Simulation summary

With r2SCAN meta-GGA, we obtain for rhombohedral Cs1 La1 O2 [R-3m, no. 166] a lowest q = 0 optical phonon frequency ν_opt (minus sign if imaginary) of 45.16 1/cm, an orientation-averaged phonon thermal conductivity at 300 K of 3.827 W/(m K), a κph(300 K) perpendicular to the c axis of 4.535 W/(m K), a κL along the c axis at 300 K of 2.412 W/(m K) and a mean κ_lat of the monoisotopic crystal at T = 300 K of 3.827 W/(m K).
With r2SCAN meta-GGA, we obtain for hexagonal Co3 Ir2 Ni1 [P-62m, no. 189] a mass per unit volume of 14.17 g cm⁻³, an energy above the convex hull of competing phases of -11 meV atom⁻¹, a cohesive energy of 5.54 eV per atom and a density of states at the Fermi level of 0.57 per eV per atom.